First-principles data

When In₄PbGe₃Te₄ [Pm, monoclinic] is calculated with PET-OMat-S+D3(BJ) (machine-learned potential), the unit cell volume is 391.8 Å³ and the number of formula units Z is 1.
We ran r2SCAN+rVV10 on K2CdTe [Fm-3m] and found that its conventional cell volume (Z = 4) is 563.5 Å³.
We ran vdW-DF3-opt2 on half-Heusler yttrium platinum antimonide and found that its unit cell volume (12 atoms) is 284.2 Å³.
When Ta₂Nb₃V₂B₄C₄ [Immm, orthorhombic] is calculated with DFT (r2SCAN), the volume of the conventional unit cell (Z = 2) is 307.2 Å³.
When BeZnS₂ [P3m1, trigonal] is calculated with DFT-PBE, the conventional cell volume is 69.17 Å³ and the number of atoms in the cell is 4.
We ran DFT (r2SCAN) on Cs₂Np₂F₁₃ [P-3, trigonal] and found that its unit cell volume (17 atoms) is 329.0 Å³.
We ran rigid-ion Morse (force field) on ordered Ca₀.₅Sr₀.₅SnO₃ [P4/mmm, tetragonal] and found that its unit cell volume (10 atoms) is 132.0 Å³ and its volume per atom is 13.20 Å³.
We ran DFT-PBEsol on K2BeGeCl6 [R3] (remark: doubtful) and found that its unit cell volume (hexagonal axes, Z = 3) is 882.1 Å³ and its volume per atom is 29.40 Å³.
When RhZn₆ [Cmmm, orthorhombic] is calculated with DFT (r2SCAN), the cell volume V is 206.5 Å³ and the number of atoms in the cell is 14.
When BaSrCo₄C₄ [I422, tetragonal] is calculated with MACE-MPA-0 (machine-learned potential), the cell volume V is 335.1 Å³ and the number of formula units Z is 2.
We ran DFT (r2SCAN) on BaMn2H2 [C2/m] and found that its cell volume (10 atoms) is 178.6 Å³ and its volume per atom is 17.86 Å³.
We ran r2SCAN+SOC on Ti₂Cu₂WRu₃ [P4mm, tetragonal] and found that its unit cell volume is 111.3 Å³, its number of atoms in the cell is 8 and its volume per atom is 13.91 Å³.